Simulation summary

| compound | space group | functional | remark | density-of-states mass of the electrons in HSE06 [mₑ] |
|---|---|---|---|---|
| monoclinic Ge₄Te₃Se | P2/c | HSE06 with spin-orbit coupling where it matters, at 300 K | - | 0.57 |
| monoclinic Sc₃MoN₄ | P2/c | HSE06 with spin-orbit coupling where it matters, at 300 K | without spin-orbit coupling | 1.50 |
| monoclinic Ca₃Ge₂As₄ | P2₁/c | HSE06 with spin-orbit coupling where it matters, at 300 K | - | 1.30 |